{"compound": "Rb3La2Ta3O12", "space_group": "No. 166", "method": "DFT-r2SCAN", "unit cell volume (hexagonal axes, 60 atoms) [Å³]": 871.2}
{"compound": "SmBi2O4I", "space_group": "P4/mmm", "method": "DFT-PBE", "unit cell volume [Å³]": 155.5, "number of formula units Z": 1}
{"compound": "Hg3PI3", "space_group": "No. 6", "method": "DFT-r2SCAN", "unit-cell volume (Z = 1) [Å³]": 254.3}
{"compound": "ScPtSi2", "space_group": "No. 62", "method": "DFT-r2SCAN", "volume of the conventional unit cell [Å³]": 271.5, "number of formula units Z": 4, "volume per atom [Å³]": 16.97}
{"compound": "Nb2Te", "space_group": "No. 129", "method": "r2SCAN+D3(BJ)-ATM", "conventional cell volume [Å³]": 129.7, "number of formula units Z": 2}
{"compound": "TaNiB", "space_group": "Cmcm", "method": "DFT-PBEsol", "unit cell volume (12 atoms) [Å³]": 130.5, "volume per atom [Å³]": 10.87}
{"compound": "LaCu2B2C", "space_group": "No. 139", "method": "DFT-r2SCAN", "unit cell volume [Å³]": 150.7, "number of atoms in the cell": 12, "volume per atom [Å³]": 12.56}
{"compound": "PaNi3", "space_group": "No. 166", "method": "DFT-r2SCAN", "unit cell volume (hexagonal axes, 36 atoms) [Å³]": 499.0}
{"compound": "PdPtGe2", "space_group": "No. 31", "method": "SevenNet-l3i5 (machine-learned potential)", "unit cell volume [Å³]": 134.5, "number of formula units Z": 2}
{"compound": "Ti2FePt", "space_group": "P4/mmm", "method": "DFT (LDA)", "cell volume V [Å³]": 53.69, "number of atoms in the cell": 4}
{"compound": "Co2Se2ICl", "space_group": "Pmm2", "method": "r2SCAN+rVV10", "unit-cell volume [Å³]": 128.5, "number of formula units Z": 1}
{"compound": "ScMn3Si", "space_group": "No. 62", "method": "DFT-r2SCAN", "conventional cell volume (Z = 4) [Å³]": 317.2}